Simulation summary

Ba₃MgGa₄ (Pmmn, orthorhombic); r²SCAN; reflectance (450 nm): 51 %; reflectance (550 nm): 55 %; reflectance (633 nm): 55 %; reflectance (650 nm): 55 %
CaRh₆Sn₆ (Immm, orthorhombic); r²SCAN; elastic constant (C44): 67.2 GPa; elastic constant (C55): 81.3 GPa; elastic constant (C66): 63.2 GPa
Ni₃RhIr₂ (Fddd, orthorhombic); r²SCAN + SOC; magnetic anisotropy constant: 0.15 MJ/m³; magnetic anisotropy energy: 0.034 meV per magnetic atom
SrMgAgAl2 (Imm2); GGA-PBEsol; bulk modulus: 54 GPa
CaAg4As2 (R-3m); r²SCAN; bulk modulus: 69 GPa
LiLaTe (P6̄m2, hexagonal); r²SCAN+rVV10; states at the Fermi level: 0.090 per eV per atom
Mg₂PbSnTe₄ (P2/m, monoclinic); HSE; calculated band gap: 0.23 eV
BaRh₃B₂ (P6/mmm, hexagonal), under biaxial strain of +2% in the (0001) plane, other dimensions fixed; HSE; calculated band gap: 0.00 eV
CaGe4O9 (C2); GW (G0W0 from r²SCAN); calculated least direct gap: 6.11 eV; quasiparticle weight at valence top: 0.78; quasiparticle weight at conduction bottom: 0.85; calculated band gap with spin-orbit coupling: 6.11 eV; calculated least direct gap with spin-orbit coupling: 6.11 eV
Ba₃Sb₂Se₇ (C2/c, monoclinic); r²SCAN+rVV10; energy above hull: 0.0 meV/atom; cohesive energy: 3.98 eV/atom; density: 5.21 g/cm³; formation energy with spin-orbit coupling: -1.379 eV/atom
Cd4TeSeS2 (I-42m), Se on S's site, in the growth that favours it most; r²SCAN+rVV10 with HSE06 band edges; formation energy with Fermi level in mid gap: -0.02 eV
D03 Cu₃Al; r²SCAN + SOC (remark: The undoped crystal's own electrons and holes change the coefficient by 10 μV/K or more up to 10²¹ per cm³ at 300 K, up to 10²¹ at 600 K and up to 10²¹ at 900 K, and the second set's often at heavier doping and lower temperature too. Those values hang on the overlap, and on giving electrons and holes the same relaxation time. r2SCAN can close a real gap); undoped conductivity over relaxation time (300 K): 1700 ×10¹⁸ per Ω m s; undoped conductivity over relaxation time (600 K): 1700 ×10¹⁸ per Ω m s; undoped conductivity over relaxation time (900 K): 1700 ×10¹⁸ per Ω m s